According to HSE06+SOC, Mg0.3125Cd0.6875S/Zn0.3125Hg0.6875S, coherently strained to (001)-oriented MgS0.4375Se0.5625 has an electron barrier from the first layer into the second of -0.992 eV, a hole barrier from the first layer into the second of -0.698 eV, a computed first layer's gap of 2.70 eV and a computed second layer's gap of 1.01 eV.

According to HSE06+SOC, Ga0.5Al0.5As/Ga0.125Al0.875As, coherently strained to (001)-oriented GaAs has an electron barrier from the first layer into the second of -0.211 eV, a hole barrier from the first layer into the second of 0.220 eV, a computed first layer's gap of 1.956 eV and a computed second layer's gap of 1.965 eV.

At the HSE06+SOC level, In0.6875Al0.3125As/InP on In0.6875Ga0.3125As(001) shows an electron barrier from the first layer into the second of 0.0497 eV, a hole barrier from the first layer into the second of 0.237 eV, a computed first layer's gap of 0.982 eV and a computed second layer's gap of 1.27 eV.

At the HSE06+SOC level, Si/Si0.3125Ge0.6875 on Si0.75Ge0.25(001) shows an electron barrier from the first layer into the second of 0.401 eV, a hole barrier from the first layer into the second of -0.592 eV, a computed first layer's gap of 0.961 eV and a computed second layer's gap of 0.771 eV.

According to HSE06+SOC, Ga0.6875Al0.3125Sb/In0.6875Al0.3125As0.5625Sb0.4375, coherently strained to (001)-oriented GaSb has an electron barrier from the first layer into the second of -0.597 eV, a hole barrier from the first layer into the second of 0.252 eV, a computed first layer's gap of 0.984 eV and a computed second layer's gap of 0.639 eV.

At the a dielectric-dependent hybrid+SOC level, BaSn0.75Zr0.25O3/PbSn0.25Hf0.75O3, coherently strained to (001)-oriented BaSn0.75Zr0.25O3 (remark: this method failed a lab check: barrier for electrons) shows an electron barrier from the first layer into the second of -0.329 eV.

At the HSE06+SOC level, InP0.375As0.625/GaSb, coherently strained to (001)-oriented GaSb shows an electron barrier from the first layer into the second of 0.702 eV, a hole barrier from the first layer into the second of -0.630 eV, a computed first layer's gap of 0.517 eV and a computed second layer's gap of 0.589 eV.

At the HSE06+SOC level, In0.5Ga0.5As0.5Sb0.5/In0.5Al0.5As0.5Sb0.5, coherently strained to (001)-oriented InAs shows an electron barrier from the first layer into the second of 0.458 eV, a hole barrier from the first layer into the second of 0.222 eV, a computed first layer's gap of 0.362 eV and a computed second layer's gap of 1.04 eV.